DFT results

Q: What does r²SCAN give for tetragonal Sr2Pt4InGe3 (space group P-4m2, no. 115)?
A: The Sr-4d N(EF) per eV per Sr atom is 0.47, the Pt-5d N(EF) per eV per Pt atom is 0.36, the In-5s N(EF) per eV per In atom is 0.047, the In-5p N(EF) per eV per In atom is 0.50, the Ge-4s N(EF) per eV per Ge atom is 0.056 and the Ge-4p N(EF) per eV per Ge atom is 0.52.

Task: estimate the r²SCAN result for GaAsO4 (space group Cmmm) (temperature: 300, grain: 20).
Answer: lattice thermal conductivity along the c axis at 300 K (BTE, r2SCAN) 40.92 W m⁻¹ K⁻¹

Q: What does r²SCAN give for cubic TiTe3O8 (space group Ia-3, no. 206)?
A: The shear modulus is 45.7 GPa, the E-modulus is 98.0 GPa, the Poisson coefficient is 0.07, the theoretical density is 5.48 g cm⁻³, the bulk modulus is 38.3 GPa and the A^U is 0.11.
Measurements on TiTe3O8 (Ia-3) find a density of 5.57 g/cm³ (winstanleyite, measured specific gravity).

Task: estimate the r2SCAN+rVV10 result for monoclinic Y4SnTe4 (space group C2/m, no. 12) (300 K).
Answer: median mean free path of heat carriers 46 nm, median phonon group velocity (heat-carrying modes) 1.7 km s⁻¹ and median heat-carrier lifetime 24 ps